Calculated properties

When a missing potassium atom (VK) in cubic antiperovskite K3OI is calculated with r²SCAN+rVV10 with HSE06 band edges (remark: further charges may be stable), the acceptor ionization energy (-/0) is 1.02 eV and the (-/0) acceptor level below the conduction band is 1.35 eV.
We ran r2SCAN on the complex formed by a missing carbon atom and magnesium at the silicon position (VC–MgSi) in 4H-SiC in P6_3mc (remark: at or just beyond a band edge in HSE06) and found that its (+/2+) double donor level above the valence band is -0.31 eV.
We ran r²SCAN with HSE06 band edges on carbon at the oxygen position (CO) in ZnSe2O5 in Pbcn (Wyckoff 4c, x = 0, y = 0.43, z = 0.25) (remark: further charges may be stable) and found that its (0/+) donor level above the valence band is 2.30 eV, its donor ionization energy (0/+) is 2.11 eV, its (2-/0) transition level above the valence band is 2.35 eV and its (2-/0) transition level below the conduction band is 2.05 eV.
We ran r²SCAN with HSE06 band edges on Th vacancy in ThOSe in P4/nmm (remark: further charges may be stable) and found that its (4-/0) transition level above the valence band is 0.54 eV and its (4-/0) transition level below the conduction band is 1.07 eV.
When interstitial Pd in wurtzite AlN in P63mc is calculated with HSE06, the (2+/3+) triple donor level above the valence band is 0.26 eV, the (2+/3+) triple donor level below the conduction band is 5.34 eV, the (+/2+) double donor level above the valence band is 1.34 eV and the (+/2+) double donor level below the conduction band is 4.26 eV.
When interstitial H in CuZn2AlS4 in I-42m is calculated with r²SCAN with HSE06 band edges, the (-/+) transition level above the valence band is 1.67 eV and the (-/+) transition level below the conduction band is 1.41 eV.
When a missing oxygen atom (VO) in melt-quenched amorphous Ga40O60 (mean across sites) is calculated with HSE06 (remark: this method failed its lab check; a learned potential made the glass; often metastable), the acceptor ionization energy (-/0) is 4.70 eV, the (-/0) acceptor level below the conduction band is -0.94 eV, the (2-/-) double acceptor level above the valence band is 3.90 eV, the (2-/-) double acceptor level below the conduction band is -0.15 eV, the (2-/0) transition level above the valence band is 4.30 eV and the (2-/0) transition level below the conduction band is -0.54 eV.
We ran HSE06 on U on Pb's site in PbUO4 in Pbcm (remark: further charges may be stable) and found that its (2-/-) double acceptor level above the valence band is 1.95 eV and its (2-/-) double acceptor level below the conduction band is 1.19 eV.
When carbon at the nitrogen position (CN) in Cs(NH3)NH2 in Pnma (Wyckoff 4c, x = 0.49, y = 0.25, z = 0.74) is calculated with r²SCAN with HSE06 band edges, the acceptor ionization energy (-/0) is 1.91 eV and the (-/0) acceptor level below the conduction band is 2.02 eV.
We ran HSE06 on antisite molybdenum on the strontium sublattice (MoSr) in tetragonal SrMoO4 and found that its (+/2+) double donor level above the valence band is 2.27 eV, its (+/2+) double donor level below the conduction band is 2.98 eV, its (2-/-) double acceptor level above the valence band is 4.92 eV and its (2-/-) double acceptor level below the conduction band is 0.33 eV.
When a native vanadium interstitial in IrV3O9 in C2/c is calculated with r²SCAN with HSE06 band edges, the (+/2+) double donor level above the valence band is 0.52 eV and the (+/2+) double donor level below the conduction band is 1.15 eV.
When the complex formed by interstitial hydrogen and nitrogen at the oxygen position (H_i–N_O) in quartz (SiO2) in P3_221 is calculated with r2SCAN, the (0/+) donor level above the valence band is 0.46 eV.
We ran r²SCAN with HSE06 band edges on cerium at the magnesium position (CeMg) in HT-clinoenstatite MgSiO3 (4e Wyckoff site, (x, y, z) = (0, 0.74, 0.25)) (remark: further charges may be stable) and found that its (+/2+) double donor level above the valence band is 1.98 eV, its (+/2+) double donor level below the conduction band is 4.60 eV, its (0/+) donor level above the valence band is 6.24 eV and its donor ionization energy (0/+) is 0.34 eV.
When silicon at the boron position (SiB) in CaGaO(BO3) in Ccc2 is calculated with HSE06, the (0/+) donor level above the valence band is 4.87 eV, the donor ionization energy (0/+) is 0.99 eV, the acceptor ionization energy (-/0) is 5.08 eV and the (-/0) acceptor level below the conduction band is 0.77 eV.
We ran HSE06 on Nb on Ti's site in La2TiO5 in Pnma and found that its (0/+) donor level above the valence band is 4.22 eV, its donor ionization energy (0/+) is 0.91 eV and its acceptor ionization energy (-/0) is 4.72 eV.
When a missing tellurium atom (VTe) in Ag2CdSiTe2Se2 in C2 is calculated with DD-RSH-CAM, the (0/2+) transition level above the valence band is 0.50 eV, the (0/2+) transition level below the conduction band is 1.09 eV, the acceptor ionization energy (-/0) is 1.01 eV, the (-/0) acceptor level below the conduction band is 0.58 eV, the (2-/-) double acceptor level above the valence band is 1.38 eV and the (2-/-) double acceptor level below the conduction band is 0.22 eV.